Calculated properties

At the MS-PBEl level, FeSnF6 in R-3 shows a net magnetic moment of 0.50 μB/atom.
At the r²SCAN+rVV10 level, Ba8As4Br3Cl in R-3m shows a quadrupole coupling size (Cl) of 2.15 MHz and a highest NQR line (Cl) of 1.08 MHz.